{"compound": "stannite-type CoCu2SiS4", "experimental value": "density = 3.96 g/cm³ (tetragonal, calculated from X-ray cell)", "method": "DFT-r2SCAN", "density [g/cm³]": 4.04, "energy above competing phases [meV/atom]": -14, "cohesive energy [eV/atom]": 4.19}
{"compound": "monoclinic MnCs2O3", "space_group": "C2/m, No. 12", "method": "DFT-r2SCAN", "density [g/cm³]": 3.70, "cohesive energy [eV/atom]": 3.93}
{"compound": "LaGdCuO4", "space_group": "I4mm", "method": "DFT-r2SCAN", "density [g/cm³]": 7.42, "energy above competing phases [meV/atom]": 6, "cohesive energy [eV/atom]": 6.18}
{"compound": "α-ThCl4", "experimental value": "density = 4.64 g/cm³ (tetragonal); ThCl4 (I41/amd): cohesive energy = 4.75 eV per atom (heats of formation)", "method": "r2SCAN+rVV10", "density [g/cm³]": 4.71, "energy above competing phases [meV/atom]": -365, "cohesive energy [eV/atom]": 4.93}
{"compound": "monoclinic SnPbSeS", "space_group": "P21/m, No. 11", "method": "r2SCAN+rVV10", "density [g/cm³]": 6.81, "energy above competing phases [meV/atom]": 33, "cohesive energy [eV/atom]": 3.65}
{"compound": "cubic Zn2MgEr", "space_group": "Fm-3m, No. 225", "method": "DFT-r2SCAN", "density [g/cm³]": 7.06, "states at Fermi level [per eV per atom]": 0.32}
{"compound": "tetragonal ordered Ti2Cd0.5Zn0.5", "space_group": "P4/mmm, No. 123", "system": "ISPIN = 1", "method": "DFT-r2SCAN", "density [g/cm³]": 5.96, "cohesive energy [eV/atom]": 3.67, "states at Fermi level [per eV per atom]": 0.862}
{"compound": "monoclinic CuCl2", "space_group": "C2/c, No. 15", "experimental value": "CuCl2 (C2/m): cohesive energy = 2.85 eV per atom (heats of formation); CuCl2 (tolbachite, C2/m): density = 3.4 g/cm³", "method": "r2SCAN+rVV10", "density [g/cm³]": 3.67, "energy above competing phases [meV/atom]": 30, "cohesive energy [eV/atom]": 3.02}
{"compound": "orthorhombic AlCu2RuSi", "space_group": "Cmcm, No. 63", "method": "DFT-r2SCAN", "density [g/cm³]": 7.71, "cohesive energy [eV/atom]": 4.85, "states at Fermi level [per eV per atom]": 0.217}
{"compound": "Eu2NBr2", "space_group": "P-3m1", "method": "DFT-PBE", "density [g/cm³]": 5.73, "energy above competing phases [meV/atom]": 103, "cohesive energy [eV/atom]": 3.89, "states at Fermi level [per eV per atom]": 1.54}
{"compound": "tetragonal NiNaF4", "space_group": "I4/mcm, No. 140", "method": "r2SCAN+U", "density [g/cm³]": 3.76, "energy above competing phases [meV/atom]": 89}
{"compound": "tetragonal Bi2InPd2", "space_group": "I4/mmm, No. 139", "method": "DFT-r2SCAN", "density [g/cm³]": 11.14, "energy above competing phases [meV/atom]": 18, "cohesive energy [eV/atom]": 3.37, "states at Fermi level [per eV per atom]": 0.27}